Calculated properties

Q: What does r2SCAN+D3(BJ) give for IBr (Cmcm, #63) (fixed ICl cell)?
A: The lowest zone-center optical phonon frequency (negative if imaginary) is 45.37 cm^-1.

Task: estimate the DFT-PBEsol result for ordered AlP0.25As0.25Sb0.5 (Pmm2, #25).
Answer: lowest zone-center optical phonon frequency (negative if imaginary) 54.04 cm^-1

Task: estimate the DFT-PBEsol result for InGa6P7 (R3m) (-1% biaxial strain in the (0001) plane).
Answer: lowest zone-center optical phonon frequency (negative if imaginary) 39.57 cm^-1

Task: estimate the PET-MAD-S 1.6+D3(BJ) (machine-learned potential) result for B4N3P (Pm, #6).
Answer: lowest zone-center optical phonon frequency (negative if imaginary) 322.0 cm^-1

Task: estimate the vdW-DF2 result for cubic antiperovskite Ca3SnO (biaxially strained by +1.5% in the (111) plane).
Answer: lowest zone-center optical phonon frequency (negative if imaginary) 94.79 cm^-1

Task: estimate the Hartree-Fock result for Pb2AlNbO6 (lead aluminum niobium oxide) (I4/m, #87).
Answer: lowest zone-center optical phonon frequency (negative if imaginary) -78.92 cm^-1

Q: What does r2SCAN+D3(BJ) give for ZrSnS2Te2 (P3m1, #156) (+1.5% [11-20] uniaxial strain, lateral dimensions fixed)?
A: The lowest zone-center optical phonon frequency (negative if imaginary) is 20.68 cm^-1.

Task: estimate the PET-MAD-S 1.6 (machine-learned potential) result for La2PdCuZn4 intermetallic (Amm2, #38).
Answer: lowest zone-center optical phonon frequency (negative if imaginary) 59.05 cm^-1

Q: What does DFT (r2SCAN) give for Cs2Zn2SnTe4 (C2/m) (on the lattice of Cs2Cd2SnTe4)?
A: The lowest zone-center optical phonon frequency (negative if imaginary) is 19.41 cm^-1.

Q: What does DFT-PBEsol give for KSbTe2 (C2/c)?
A: The lowest zone-center optical phonon frequency (negative if imaginary) is 27.32 cm^-1.

Q: What does r2SCAN+D3(BJ) give for Nb2PtS4Se2 (P3m1, #156)?
A: The lowest zone-center optical phonon frequency (negative if imaginary) is 23.95 cm^-1.

Q: What does rVV10 give for Hg2Te2Se3S (Cm) (+1.5% biaxial strain in the (001) plane, other dimensions held)?
A: The lowest zone-center optical phonon frequency (negative if imaginary) is -48.97 cm^-1.

Q: What does PET-OMat-S+D3(BJ) (machine-learned potential) give for Cu2ZnSiSe2Te2 (Fmm2)?
A: The lowest zone-center optical phonon frequency (negative if imaginary) is 44.48 cm^-1.

Task: estimate the HSE12s result for ZrIr2Zn (P4/mmm) (-0.75% biaxial strain in the (110) plane).
Answer: lowest zone-center optical phonon frequency (negative if imaginary) 134.6 cm^-1

Task: estimate the DFT-PBEsol result for ScCu2Ga4 intermetallic (R-3m, #166).
Answer: lowest zone-center optical phonon frequency (negative if imaginary) 82.21 cm^-1

Q: What does PET-OMAD-S+D3(BJ) (machine-learned potential) give for HfZrPtS3Se3 (Cm)?
A: The lowest zone-center optical phonon frequency (negative if imaginary) is 48.61 cm^-1.

Q: What does DFT-PBEsol give for BaGa2As2O7 (R32, #155)?
A: The lowest zone-center optical phonon frequency (negative if imaginary) is -37.64 cm^-1, the ⟨ε∞⟩ is 3.267, the polarization-averaged long-wavelength refractive index is 1.807 and the birefringence (ne − no) is -0.098.

Q: What does r2SCAN+rVV10 give for Ag2CuZn (P4mm)?
A: The lowest zone-center optical phonon frequency (negative if imaginary) is 100.5 cm^-1.

Task: estimate the DFT-PBEsol result for MgHf3N4 (magnesium hafnium nitride) (Pm-3m, #221).
Answer: lowest zone-center optical phonon frequency (negative if imaginary) 139.7 cm^-1

Task: estimate the MACE-MPA-0 (machine-learned potential) result for Zn2InSb2 (I4/mmm).
Answer: lowest zone-center optical phonon frequency (negative if imaginary) 22.05 cm^-1

Q: What does AM05 give for La3YO (Pm-3m) (at 1 GPa)?
A: The lowest zone-center optical phonon frequency (negative if imaginary) is 92.26 cm^-1.

Q: What does CHGNet 0.3.0+D3(BJ) (machine-learned potential) give for ordered In0.25Al0.75Se (P63mc, #186) (under 4.5 GPa)?
A: The lowest zone-center optical phonon frequency (negative if imaginary) is -35.95 cm^-1.

Q: What does DFT (r2SCAN) give for SrZnO2 (strontium zinc oxide) (Pnma, #62) (under 4 GPa)?
A: The lowest zone-center optical phonon frequency (negative if imaginary) is 39.87 cm^-1.

Q: What does DFT-PBEsol give for ordered Sr0.5Ca0.5AgP (P-3m1, #164)?
A: The lowest zone-center optical phonon frequency (negative if imaginary) is 65.91 cm^-1.

Task: estimate the DFT (r2SCAN) result for ordered PbSi0.25Ge0.75 (P3m1, #156) (biaxially strained by -2.25% in the (10-10) plane).
Answer: lowest zone-center optical phonon frequency (negative if imaginary) 21.62 cm^-1

Task: estimate the DFT-PBEsol result for KLi3TiS4 (potassium lithium titanium sulfide) (P-43m, #215).
Answer: lowest zone-center optical phonon frequency (negative if imaginary) 102.0 cm^-1, ⟨ε∞⟩ 3.438, Tr(κL)/3 at 300 K 2.075 W/mK, isotropic average of the lattice thermal conductivity tensor at 300 K in the absence of isotopic disorder 2.072 W/mK, polarization-averaged long-wavelength refractive index 1.854 and birefringence (ne − no) 0.000

Task: estimate the DFT (r2SCAN) result for SrCuAgPbSSe3 (P1, #1).
Answer: lowest zone-center optical phonon frequency (negative if imaginary) 23.26 cm^-1

Task: estimate the DFT (r2SCAN) result for KIrS2 (potassium iridium sulfide) (R3m, #160) (+3% [0001] uniaxial strain, lateral dimensions fixed).
Answer: lowest zone-center optical phonon frequency (negative if imaginary) 95.47 cm^-1

Task: estimate the PET-OMAD-S (machine-learned potential) result for Ag2CdGeTe4 (I-42m).
Answer: lowest zone-center optical phonon frequency (negative if imaginary) 34.02 cm^-1

Q: What does DFT-PBEsol give for CdRhNiIn intermetallic (F-43m, #216)?
A: The lowest zone-center optical phonon frequency (negative if imaginary) is 132.1 cm^-1.

Q: What does rVV10 give for NiSe2 (P-3m1) (-1.2% biaxial strain in the (0001) plane)?
A: The lowest zone-center optical phonon frequency (negative if imaginary) is 119.2 cm^-1.

Task: estimate the hybrid DFT (HSE06) result for Mo2GaC MAX phase (P63/mmc, #194).
Answer: lowest zone-center optical phonon frequency (negative if imaginary) 81.41 cm^-1